First-principles data

With r2SCAN meta-GGA, we obtain for HgP2 [Pna21] a phonon entropy Sph(50 K) of 19.5 J/(mol K), a phonon entropy Sph(100 K) of 40.8 J/(mol K), a phonon entropy Sph(200 K) of 74.4 J/(mol K), a phonon entropy Sph(298 K) of 99.3 J/(mol K), a phonon entropy Sph(600 K) of 148.2 J/(mol K) and a phonon entropy Sph(1000 K) of 185.7 J/(mol K).